Calculations on CsRbTlInTe2 (Pm) with DFT-LDA yield an atomic volume of 39.8 Å3/atom.
With r2SCAN+rVV10, we obtain for Zr5Al (Cmmm) an atomic volume of 21.6 Å3/atom.
Calculations on C13H9CoNO5 (C2/c) with r2SCAN+rVV10 yield a calculated band gap E_g of 1.22 eV.
With r2SCAN+rVV10 with HSE06 band edges, we obtain for F on S's site in wurtzite CdS (P63mc) a (-/+) level relative to the valence band maximum of 2.03 eV and a (-/+) level's depth below the conduction band minimum of 0.20 eV.